Crystal & Space group & Functional & Result \\
\hline
tetragonal B$_2$AsN & P$\bar{4}$m2, No. 115 & SG4 & volume of the conventional unit cell (Z = 1) 37.46 Å³; volume per atom 9.365 Å³ \\
hexagonal TaSi$_2$ & P6/mmm, No. 191 & DFT-PBEsol & volume of the conventional unit cell 43.25 Å³; number of formula units Z 1; volume per atom 14.42 Å³ \\
orthorhombic Ga$_2$PdKGe & C222$_1$, No. 20 & r²SCAN+rVV10 & volume of the conventional unit cell 403.6 Å³; number of atoms in the cell 20; volume per atom 20.18 Å³ \\
trigonal AuTa$_3$C$_2$ & P$\bar{3}$m1, No. 164 & DFT-PBEsol & volume of the conventional unit cell (36 atoms) 481.3 Å³ \\
trigonal Sc$_2$YLa$_3$O$_9$ & P3m1, No. 156 & DFT-PBEsol & volume of the conventional unit cell (15 atoms) 207.6 Å³ \\
monoclinic Al$_2$Fe$_2$Si$_3$ & Pc, No. 7 & DFT-r2SCAN & volume of the conventional unit cell 747.0 Å³; number of atoms in the cell 56; volume per atom 13.34 Å³ \\
tetragonal CS$_2$ & P4$_2$/mnm, No. 136 & rVV10 & volume of the conventional unit cell 154.7 Å³; number of atoms in the cell 6; volume per atom 25.79 Å³ \\
L10 FeNi & P4/mmm, No. 123 & EAM (force field) & volume of the conventional unit cell (2 atoms) 22.67 Å³ \\